crystal	symmetry	method	result
Cu4KSb2	R-3m, #166	DFT (r2SCAN)	mean Bader charge on potassium atoms 0.77 e; mean Bader charge on copper atoms 0.01 e; mean Bader charge on antimony atoms -0.41 e
SnCa3H2	Cmcm, #63	DFT (r2SCAN)	mean Bader charge on calcium atoms 1.38 e; mean Bader charge on tin atoms -2.55 e; mean Bader charge on hydrogen atoms -0.80 e
CuPtNiFe	I-4m2, #119	DFT (r2SCAN)	mean Bader charge on iron atoms 0.74 e; mean Bader charge on nickel atoms 0.05 e; mean Bader charge on platinum atoms -0.93 e; mean Bader charge on copper atoms 0.13 e
Nb2Nd4Na2K2O13	C2/c, #15	DFT (r2SCAN)	mean Bader charge on potassium atoms 0.85 e; mean Bader charge on sodium atoms 0.87 e; mean Bader charge on neodymium atoms 2.20 e; mean Bader charge on niobium atoms 2.70 e; mean Bader charge on oxygen atoms -1.36 e
Pd9CrSb2	P4/mmm, #123	DFT (r2SCAN)	mean Bader charge on chromium atoms 0.97 e; mean Bader charge on palladium atoms -0.26 e; mean Bader charge on antimony atoms 0.67 e
ZnK2Rb2Sb2	R-3m, #166	r²SCAN+rVV10	mean Bader charge on rubidium atoms 0.73 e; mean Bader charge on potassium atoms 0.76 e; mean Bader charge on zinc atoms -0.13 e; mean Bader charge on antimony atoms -1.42 e
Ir2Ni	I4/mmm, #139	DFT (r2SCAN)	mean Bader charge on nickel atoms 0.28 e; mean Bader charge on iridium atoms -0.14 e
Ga2RhY5	Pbam, #55	DFT (r2SCAN)	mean Bader charge on yttrium atoms 1.43 e; mean Bader charge on rhodium atoms -2.72 e; mean Bader charge on gallium atoms -2.21 e
InLiSiO4 olivine	-	DFT (r2SCAN)	mean Bader charge on lithium atoms 0.91 e; mean Bader charge on indium atoms 2.05 e; mean Bader charge on silicon atoms 3.30 e; mean Bader charge on oxygen atoms -1.56 e
La2LiCsSe4	Cmcm, #63	r²SCAN+rVV10	mean Bader charge on cesium atoms 0.79 e; mean Bader charge on lithium atoms 0.87 e; mean Bader charge on lanthanum atoms 1.85 e; mean Bader charge on selenium atoms -1.34 e
TcLi5O6	C2/m, #12	DFT (r2SCAN)	mean Bader charge on lithium atoms 0.90 e; mean Bader charge on technetium atoms 2.72 e; mean Bader charge on oxygen atoms -1.20 e
TlGeF3	P2_1/m, #11	r²SCAN+rVV10	mean Bader charge on thallium atoms 0.88 e; mean Bader charge on germanium atoms 1.45 e; mean Bader charge on fluorine atoms -0.78 e
IrRh2CoLa6	R3, #146	DFT (r2SCAN)	mean Bader charge on lanthanum atoms 1.12 e; mean Bader charge on cobalt atoms -1.45 e; mean Bader charge on rhodium atoms -1.67 e; mean Bader charge on iridium atoms -1.90 e
Cu3TiHf	P4/nmm, #129	DFT (r2SCAN)	mean Bader charge on hafnium atoms 1.39 e; mean Bader charge on titanium atoms 0.82 e; mean Bader charge on copper atoms -0.72 e
HfCu4Se4	I-42m, #121	DFT (r2SCAN)	mean Bader charge on copper atoms 0.35 e; mean Bader charge on hafnium atoms 1.81 e; mean Bader charge on selenium atoms -0.80 e
Cu4Sc3	I4/mmm, #139	DFT (r2SCAN)	mean Bader charge on scandium atoms 1.26 e; mean Bader charge on copper atoms -0.90 e
AuRh8B5	C2/m, #12	DFT (r2SCAN)	mean Bader charge on rhodium atoms -0.10 e; mean Bader charge on gold atoms -0.31 e; mean Bader charge on boron atoms 0.23 e
Pd2PtCu	Cmmm	DFT (r2SCAN)	mean Bader charge on palladium atoms -0.03 e; mean Bader charge on platinum atoms -0.26 e; mean Bader charge on copper atoms 0.33 e
AlInHf2	P4/mmm, #123	DFT (r2SCAN)	mean Bader charge on hafnium atoms 0.69 e; mean Bader charge on indium atoms -0.74 e; mean Bader charge on aluminum atoms -0.64 e
Zn8AuCa3	R3m, #160	DFT (r2SCAN)	mean Bader charge on calcium atoms 1.30 e; mean Bader charge on gold atoms -0.91 e; mean Bader charge on zinc atoms -0.38 e
YVSn	P4/nmm	DFT (r2SCAN)	mean Bader charge on yttrium atoms 1.54 e; mean Bader charge on vanadium atoms 0.43 e; mean Bader charge on tin atoms -1.97 e
PuNa2Br5	Cmcm, #63	r²SCAN+U	mean Bader charge on sodium atoms 0.89 e; mean Bader charge on plutonium atoms 1.96 e; mean Bader charge on bromine atoms -0.75 e
In5Li2	P4/mbm, #127	DFT (r2SCAN)	mean Bader charge on lithium atoms 0.86 e; mean Bader charge on indium atoms -0.35 e
Pd2MgCa	P4/mmm, #123	DFT (r2SCAN)	mean Bader charge on calcium atoms 1.31 e; mean Bader charge on magnesium atoms 1.57 e; mean Bader charge on palladium atoms -1.44 e